[GGA-PBE] Ru3Rh (P-6m2, no. 187) (remark: doubtful: it includes the strain energy of another functional's geometry): formation energy = 0.0 eV per atom
[r²SCAN+U] AlCrO3(AsO4) (P1): density ρ = 3.66 g cm⁻³, energy relative to competing phases = 45 meV per atom
[r²SCAN] Ba2BiTaO6 (C2/m): high-frequency dielectric constant ε_∞ (r2SCAN) = 5.14
[r²SCAN] ZrZnGa2 (P4/mmm, no. 123): computed E_gap = 0.0 eV